Calculated properties

DFT-PBEsol gives B19 MoIr (Pmma) a density of states within about 0.2 eV of the Fermi level of 0.670 states/eV per atom, a mean Fermi velocity of 5.757 10⁵ m/s, a Drude plasma energy (mean over directions) of 6.975 eV and a resistivity times mean free path, ρλ (mean over directions) of 6.665 10⁻¹⁶ Ω m².
optB86b-vdW gives neutral S on the Se site (next to 3 Nb) in NbSn2S4Se2 (P3m1) (36 atoms per supercell) a density of states within about 0.4 eV of the Fermi level of 0.261 states/eV per atom.
DFT-r2SCAN gives YMgGaSi2 (P3m1) a calculated band gap of 0.00 eV.
DFT-PBEsol gives Zn2STe (R3m) an elastic constant C33 of 116.1 GPa, an elastic constant C44 of 23.35 GPa, a Poisson's ratio (Hill average) of 0.304, a longitudinal speed of sound in a polycrystal of 4.351 km/s, a transverse speed of sound in a polycrystal of 2.310 km/s and an elastic Debye temperature of 268.6 K.
DFT-r2SCAN predicts that HfWC (P3m1) has a volume of 14.0 Å³ per atom.
r²SCAN+rVV10 gives CsSbF6 (R-3) a formation energy of -2.84 eV per atom.
DFT (LDA) predicts that MgCuZn2O4 (Pm) has a largest spin moment on one atom of 0.464 μB.
SevenNet-l3i5 (machine-learned potential) predicts that hcp Re (P63/mmc) has a lowest optical phonon at the zone centre (negative if imaginary) of 79.71 cm⁻¹.